When C₈H₉BrN₂O [P2₁, #4] is calculated with r2SCAN+rVV10, the convex hull distance ΔE_hull is 267 meV/atom, the E_coh is 4.73 eV per atom and the D_calc is 1.84 g/cc.
When a (101) slab of Ir-Rh compound Ir₂Rh [P4/mmm, #123] (film thickness 10.5 Å) is calculated with PBEsol, the calculated bandgap energy is 0.00 eV.
We ran r2SCAN shifted to the HSE06 gap on the cesium nickel sulfide CsNi₂S₃ [P3̄m1, #164] and found that its calculated absorption threshold measured from the band-gap energy is 0.18 eV, its direct absorption onset at α = 10 μm⁻¹ is 1.59 eV, its direct optical absorption coefficient α at λ = 589 nm is 15 per μm and its η_max of an ideal 0.5 μm thick solar cell (direct transitions only) is 27.0 %.
We ran r2SCAN on a (101) slab of Ni-Pt compound NiPt₃ [I4/mmm, #139] (top layer Ni, then Pt) and found that its work function φ is 4.54 eV.
We ran r2SCAN on Ti₂W₂GeSi [P4mm, #99] and found that its DOS within ~0.2 eV of E_F is 0.640 states/eV per atom, its direction-averaged Drude plasma frequency is 4.200 eV, its basal-plane Drude plasma energy ħω_p is 4.720 eV, its Drude plasma energy ħω_p along the c axis is 2.896 eV, its direction-averaged resistivity scaling figure of merit (ρ_0λ) is 12.23 10⁻¹⁶ Ω m² and its product of resistivity and electron mean free path in the ab plane is 10.25 10⁻¹⁶ Ω m².
We ran r2SCAN on the gadolinium molybdenum nitride GdMoN₃ [C2/c, #15] (at a temperature of 600 K) and found that its phononic part of the thermal conductivity for heat flow along the crystallographic a axis is 2.2 W m-1 K-1, its b-direction phonon thermal conductivity k_ph is 1.9 W m-1 K-1 and its lattice thermal conductivity along the c axis is 3.4 W m-1 K-1.
We ran r2SCAN on a (112̄0) slab of GaAl₂N₂P [P3m1, #156] (film thickness 10.0 Å) and found that its average nearest-neighbour interatomic distance is 1.947 angstrom, its film thickness t from the outermost nuclear positions is 9.822 angstrom and its smallest interatomic separation is 1.819 angstrom.
We ran r2SCAN on the lanthanum yttrium palladium silicide LaYPd₄Si₄ [P4/mmm, #123] and found that its unscreened plasma energy of the conduction electrons is 5.17 eV, its minimum Drude plasma frequency over polarization directions is 4.51 eV, its lowest plasmon energy is 14.63 eV, its LSPR quality factor −ε′/ε″ (λ = 633 nm) is 0.49, its percentage of solar radiation absorbed by an opaque slab is 40 % and its T_lum (film thickness 10 nm) is 44 %.
We ran r2SCAN on the Ba-Ag-Zn-Al compound Ba₂AgZn₃Al₄ [P4̄m2, #115] and found that its minimum silver–aluminum bond distance d_min is 2.64 angstrom, its minimum zinc–aluminum bond distance d_min is 2.64 angstrom and its minimum barium–zinc bond distance d_min is 3.48 angstrom.
We ran r2SCAN on the Gd-Pa-Rh compound GdPaRh₂ [P2₁/m, #11] and found that its magnetic moment is 0.00 μB per atom.
When the point defect Cl_O in cubic ZrOS is calculated with r2SCAN with HSE06 band edges, the N_unpaired (q = +1) is 0.00 and the N_unpaired (q = 0) is 1.
We ran rVV10 on C3H5F5NNb [Pna21] and found that its V/N is 12.8 Å^3/atom.
When BaCaFe4O8 [P-31m] is calculated with r2SCAN+U, the K/G is 2.50, the longitudinal acoustic velocity is 5.95 km s⁻¹, the shear wave velocity is 3.04 km s⁻¹, the average speed of sound is 3.40 km s⁻¹, the Debye temp. is 421 K and the minimum lattice thermal conductivity κ_min is 1.2 W m-1 K-1.
We ran r2SCAN on Sr2CaNi7B2 [R-3m] and found that its electric field gradient (EFG) V_zz at strontium nuclei is -2.64 ×10²¹ V/m², its EFG asymmetry parameter η at the Sr site is 0.00, its magnitude of e²qQ/h at the Sr site is 19.5 MHz, its highest-frequency Sr NQR line is 3.25 MHz, its electric field gradient (EFG) V_zz at calcium nuclei is 5.95 ×10²¹ V/m² and its EFG asymmetry parameter η at the Ca site is 0.00.
When Tl₂CO₃ [C2/m, #12] is calculated with HSE06, the calculated band gap energy E_g of the free-standing monolayer is 4.52 eV.
When a (110) slab of lithium niobium oxide Li₅NbO₅ [C2/m, #12] is calculated with r2SCAN, the surface ionisation energy is 5.11 eV.
When NaAgCd2In2S6 [Pm] (1 + 1 superlattice) is calculated with r2SCAN, the electron effective mass m* is 0.18 m_0.
When Y4Co3Ge8 [Pmm2] is calculated with r2SCAN, the L* is 72, the a* is -1, the CIELAB b* is -1 and the chroma in the CIE L*a*b* colour space is 2.
When Re4Si7 [Cm] is calculated with vdW-DF3-opt2, the V/N is 13.8 Å^3/atom.
We ran r2SCAN on SbAsP6 [R3] and found that its electron effective mass m* is 0.75 m_0.
When the point defect V_Al in Al₁₇O₂₁N₃ [P1, #1] (under growth conditions most conducive to the defect, on the 1a site at (0.0, 1.0, 0.51)) is calculated with r2SCAN with HSE06 band edges (remark: further charges may be stable), the energy of formation for net charge -2 with the electron chemical potential at the VBM is 9.50 eV and the energy of formation for net charge -3 with the electron chemical potential at the VBM is 12.17 eV.
We ran r2SCAN+rVV10 on the copper telluride Cu₂Te₃ [C2/m, #12] and found that its DOS at E_F with SOC is 0.38 per eV per atom.
We ran r2SCAN+SOC on the Fe-Co-Rh-Ir compound FeCoRhIr [Pmmm, #47] and found that its orbital moment μ_L of Fe for spins parallel to the a axis is 0.056 μB and its orbital moment μ_L of Co for spins parallel to the a axis is 0.063 μB.
We ran r2SCAN on MnPd2Cu [I4/mmm] and found that its reflectivity for light of wavelength 450 nm is 65 %, its reflectivity for light of wavelength 550 nm is 62 %, its reflectivity for light of wavelength 633 nm is 62 % and its reflectivity for light of wavelength 650 nm is 61 %.